According to r2SCAN, Ba2 Bi1 O4 (space group I4/mmm, tetragonal) has a stiffness coefficient c11 of 179 GPa, a stiffness coefficient c12 of 42.4 GPa, a stiffness coefficient c13 of 64.5 GPa, a stiffness coefficient c33 of 185 GPa, a stiffness coefficient c44 of 41.8 GPa and a stiffness coefficient c66 of 37.0 GPa. At the r2SCAN level, Al4 La1 (space group Imma, orthorhombic) shows a width of the energy range where the principal components of Re ε differ in sign of 0.00 eV and an interband ε_2 averaged over 800–2500 nm of 55. At the MACE-MPA-0 (machine-learned potential) level, Cl2 Hg1 O2 Sn1 Sr1 (space group Cm, monoclinic) shows a V/N of 22 Å³/atom. According to r2SCAN, Br1 Cl2 H1 Na4 (space group P2/m, monoclinic) (remark: without LO-TO splitting) has a highest phonon wavenumber at q = 0 (without LO–TO splitting) of 534 cm⁻¹. According to r2SCAN, La1 O8 Pa1 Si2 (space group I-4m2, tetragonal) has a hull distance of 48 meV atom⁻¹, an E_coh of 6.99 eV atom⁻¹, a mass per unit volume of 5.85 g/cm3 and a SOC-corrected formation energy of -3.464 eV atom⁻¹. At the r2SCAN+rVV10 level, stannite Cu2MnGeTe4 shows a V/N of 27 Å³/atom. According to PBEsol, BeO (beryllium oxide) (space group F-43m, cubic) has a maximum phonon frequency at Γ (simulation cell) of 915.8 cm⁻¹. According to HSE06+BSE, γ-tellurium dioxide (+4.5% shear strain between [010] and [001]) has a refractive index n at 589 nm with electron-hole interaction of 2.415. Experimentally, unstrained TeO2 (amorphous) has a refractive index of 2.239 (at 486.1 nm, ellipsometry). At the r2SCAN level, As3 P3 S1 Sc8 (space group R-3m, rhombohedral) shows a 3d-projected electron count per Sc site in the occupied bands of 1.8, a centre of gravity of the occupied Sc 3d states with respect to the Fermi energy of -2.72 eV, a 4s-projected electron count per As site in the occupied bands of 1.6, a centre of gravity of the occupied As 4s states with respect to the Fermi energy of -11.11 eV, a 4p-projected electron count per As site in the occupied bands of 4.1 and a centre of gravity of the occupied As 4p states with respect to the Fermi energy of -2.98 eV. According to r2SCAN shifted to the HSE06 gap, Ga1 K1 O6 Ti2 (space group C2/c, monoclinic) has a photon energy hν at the 1 per micron onset of direct absorption of 5.18 eV, a calculated absorption edge offset above E_g of 0.02 eV, a photon energy hν at the 10 per micron onset of direct absorption of 5.35 eV, an α_direct at λ = 589 nm of 0.00 per μm and a theoretical maximum power conversion efficiency of a 0.5 μm thick solar cell from direct absorption of 0.0 %. According to r2SCAN, B2 Co1 Ni1 Sc1 (space group I-4m2, tetragonal) has a mean net atomic charge of Sc from Bader analysis of 1.67 e, a mean net atomic charge of Co from Bader analysis of -0.18 e, a mean net atomic charge of Ni from Bader analysis of -0.27 e and a mean net atomic charge of B from Bader analysis of -0.61 e. At the r2SCAN with spin–orbit coupling level, In2 S1 Se2 (space group C2/m, monoclinic) shows a n_i at 900 K of 6e+15 per cm³. At the r2SCAN+rVV10 level, a-Ge36Sb34Te30 (remark: a learned potential made the glass; this method failed its lab check; its conductivities tend to be low) shows an Allen–Feldman thermal conductivity κ_AF at T = 100 K of 0.158 W/mK, an Allen–Feldman thermal conductivity κ_AF at T = 150 K of 0.165 W/mK, an Allen–Feldman thermal conductivity κ_AF at T = 200 K of 0.168 W/mK, an Allen–Feldman thermal conductivity κ_AF at T = 250 K of 0.169 W/mK, an Allen–Feldman thermal conductivity κ_AF at T = 400 K of 0.171 W/mK and an Allen–Feldman thermal conductivity κ_AF at T = 500 K of 0.171 W/mK. At the r2SCAN level, TiFe3Al2 (space group P4/mmm) shows a hull distance of 90 meV atom⁻¹, an E_coh of 4.52 eV atom⁻¹ and a mass per unit volume of 6.05 g/cm3. According to r2SCAN, F6 In1 Ta1 (space group Fm-3m, cubic) has a dE_g/dP of -588 meV/GPa, a calculated dE_g/d ln V of 8.25 eV, a calculated direct-gap volume deformation potential a_V of 8.25 eV and a modulus of hydrostatic compression of 14.0 GPa. According to r2SCAN+rVV10, N2 S2 Te1 (space group C2/m, monoclinic) has an EFG V_zz (S) of -0.75 ×10²¹ V/m², an EFG asymmetry parameter η at the S site of 0.03, an absolute value of the nuclear quadrupole coupling constant of sulfur of 1.26 MHz and a highest-frequency S NQR line of 0.631 MHz.